Simulation summary

formula, theory, mass density [g/cm³], energy above the lowest-energy combination of other phases [meV/atom], cohesive energy per atom [eV per atom], experiment
α-Gd2Si2O7, DFT (r2SCAN), 5.91, -24, 6.83, "density = 5820 kg/m³, or 5.82 g/cm³ (293 K)"